Computed values

We ran r²SCAN with HSE06 band edges on Nb3In on SiGe(110) (remark: this method failed its lab check) and found that its electron barrier height is 0.61 eV and its hole barrier height is 0.43 eV.
When the Pd (100)–1L SnS interface is calculated with r²SCAN+rVV10 with HSE06 band edges (remark: the sheet didn't stay whole; this method failed a lab check: a barrier's change between two contacts, against spectra), the electron barrier height is 0.853 eV and the hole barrier height is 1.285 eV.
When the hexagonal TaB2 (10-12)/tetragonal CdSnP2 (101) contact is calculated with r²SCAN+rVV10 with HSE06 band edges (remark: this method failed a lab check: a barrier's change between two metals on one substrate), the electron barrier height is 0.52 eV and the hole barrier height is 0.68 eV.
We ran r²SCAN+rVV10 with HSE06 band edges on P42/mnm MoO2(100) on Pmn21 Cu2HgSiS4(010) (remark: this method failed a lab check: a barrier's change between two metals on one substrate) and found that its electron barrier height is 0.73 eV and its hole barrier height is 0.91 eV.
When the tetragonal Nb4O5 (201)/hexagonal InGaO3 (10-10) contact is calculated with r²SCAN+rVV10 with HSE06 band edges (remark: this method failed a lab check: a barrier's change between two metals on one substrate), the electron barrier height is 0.113 eV and the hole barrier height is 3.18 eV.
When the cubic TmAu (110)/cubic ScPdSb (110) contact is calculated with r²SCAN+rVV10 with HSE06 band edges (remark: this method failed a lab check: a barrier's change between two metals on one substrate; 4f levels left out), the electron barrier height is 0.428 eV and the hole barrier height is -0.0284 eV.
When the tetragonal NbAs (001)/trigonal Hf2N2S (01-11) contact is calculated with r²SCAN+rVV10 with HSE06 band edges (remark: this method failed a lab check: a barrier's change between two metals on one substrate), the electron barrier height is 0.15 eV and the hole barrier height is 1.60 eV.
When Rh (111)/rutile-type MgF2 (101) is calculated with r²SCAN+rVV10 with HSE06 band edges, the electron barrier height is 3.85 eV.
When 3C-SiC (110) contacted by Pt is calculated with r²SCAN with HSE06 band edges (remark: this method failed its lab check), the electron barrier height is 0.62 eV and the hole barrier height is 1.60 eV. As measured, Pt on SiC (3C) has a Schottky barrier for electrons of 1.35 eV (n-type, after sintering up to 800 C, interface reacted to silicide and carbide).
We ran r²SCAN with HSE06 band edges on NbB2 on InAs(001) (remark: this method failed a lab check: a barrier's change between two contacts on one III–V crystal; this method failed a lab check: a barrier's change between two nitrides or other such compounds on Si or Ge) and found that its electron barrier height is -0.55 eV and its hole barrier height is 0.80 eV.
When Rh(111) on Hf-ended SrHfO3(010) (orthorhombic perovskite structure) is calculated with r²SCAN+rVV10 with HSE06 band edges, the electron barrier height is 2.85 eV.
We ran r²SCAN+rVV10 with HSE06 band edges on Cmcm ZrSi2(001) on F-43m ScPtSb(110) (remark: this method failed a lab check: a barrier's change between two metals on one substrate) and found that its electron barrier height is 0.72 eV and its hole barrier height is 0.06 eV.
We ran r²SCAN+rVV10 with HSE06 band edges on the hexagonal PtSn (10-10)/orthorhombic Sr2Ta2O7 (010) contact (remark: this method failed a lab check: a barrier's change between two metals on one substrate) and found that its electron barrier height is 0.549 eV and its hole barrier height is 3.81 eV.
When Fm-3m NbN(100) on P-3m1 CaCd2Sb2(0001) is calculated with r²SCAN+rVV10 with HSE06 band edges (remark: this method failed a lab check: a barrier's change between two metals on one substrate), the electron barrier height is 0.19 eV and the hole barrier height is 0.39 eV.
We ran r²SCAN with HSE06 band edges on 6H-SiC (000-1) contacted by HfSn (remark: this method failed its lab check) and found that its electron barrier height is 0.98 eV and its hole barrier height is 1.93 eV.
We ran r²SCAN with HSE06 band edges on O-terminated diamond (100) contacted by CoAl (remark: this method failed its lab check) and found that its electron barrier height is 3.43 eV and its hole barrier height is 1.87 eV.
When the hexagonal Zr (10-11)/chalcopyrite AgInTe2 (110) contact is calculated with r²SCAN+rVV10 with HSE06 band edges (remark: this method failed a lab check: a barrier's change between two metals on one substrate), the electron barrier height is -0.0446 eV and the hole barrier height is 0.841 eV.
When the hexagonal Dy (10-10)/CrVO4-type InVO4 (011) contact is calculated with r²SCAN+rVV10 with HSE06 band edges (remark: this method failed a lab check: a barrier's change between two metals on one substrate; 4f levels left out), the electron barrier height is 0.39 eV and the hole barrier height is 4.26 eV.
We ran r²SCAN with HSE06 band edges on InAlAs2 (001) contacted by Ni2Ga3 (remark: this method failed its lab check) and found that its electron barrier height is 0.60 eV and its hole barrier height is 0.76 eV.
We ran r²SCAN+rVV10 with HSE06 band edges on the tetragonal FePt (100)/orthorhombic Sc2S3 (001) contact (remark: this method failed a lab check: a barrier's change between two metals on one substrate) and found that its electron barrier height is 0.253 eV and its hole barrier height is 1.68 eV.
When the NbS2–1L MoS2 interface is calculated with r²SCAN+rVV10 with HSE06 band edges (remark: this method failed a lab check: a barrier's change between two contacts, against spectra), the electron barrier height is 1.72 eV and the hole barrier height is 0.358 eV.
When TiZn3 on GaN(10-10) is calculated with r²SCAN with HSE06 band edges (remark: this method failed its lab check), the electron barrier height is 0.63 eV and the hole barrier height is 2.53 eV.
We ran r²SCAN+rVV10 with HSE06 band edges on the tetragonal TiSb2 (101)/cubic In2O3 (110) contact (remark: this method failed a lab check: a barrier's change between two metals on one substrate) and found that its electron barrier height is -0.340 eV and its hole barrier height is 2.94 eV.
We ran r²SCAN with HSE06 band edges on CdTe (001) contacted by TiAl (remark: this method failed a lab check: a barrier's change between two contacts on one III–V crystal; this method failed a lab check: a barrier's change between two nitrides or other such compounds on Si or Ge) and found that its electron barrier height is 0.46 eV and its hole barrier height is 0.78 eV.